optB88-vdW gives LaCu2 (P6/mmm) a lowest optical phonon at the zone centre (negative if imaginary) of 116.2 cm⁻¹.
GGA-PBE gives In₃Bi (Fm3̄m) a lowest optical phonon at the zone centre (negative if imaginary) of 52.86 cm⁻¹.
GGA-PBEsol predicts that rutile tin dioxide (P4₂/mnm) has a lowest optical phonon at the zone centre (negative if imaginary) of 102.2 cm⁻¹, a mean lattice thermal conductivity at 300 K of 37.19 W/(m K), a lattice thermal conductivity across the c axis at 300 K of 31.37 W/(m K), a lattice thermal conductivity along the c axis at 300 K of 48.82 W/(m K) and a mean lattice thermal conductivity at 300 K with a single isotope of each element of 39.16 W/(m K). When it is measured, the thermal conductivity is 30.3 W/(m K) (ceramic, 311 K, 98% SnO2, bulk density 6.62 g/cm3), the thermal conductivity is 55 W/(m K) (rutile, in the basal plane) and the thermal conductivity is 51.4 W/(m K) (tetragonal, single crystal, along c, 298 K, laser flash).
PET-OMAD-S (machine-learned potential) predicts that InAl3Sb2As2 (P-4m2) has a lowest optical phonon at the zone centre (negative if imaginary) of 53.19 cm⁻¹, a mean lattice thermal conductivity at 300 K of 18.48 W/(m K), a lattice thermal conductivity across the c axis at 300 K of 20.04 W/(m K), a lattice thermal conductivity along the c axis at 300 K of 15.38 W/(m K) and a mean lattice thermal conductivity at 300 K with a single isotope of each element of 18.64 W/(m K).